antifluorite sodium sulphide, +2% equibiaxial strain in (001) | PBEsol | density 1.838 g/cm³ | mean distance to the nearest neighbour 2.840 Å | shortest distance from S to its first shell of neighbours 2.840 Å | longest distance from S to its first shell of neighbours 2.840 Å | strain normal to the (001) plane -1.150 % [experiment: unstrained Na2S (C1, Fm-3m): density = 1.856 g/cm³]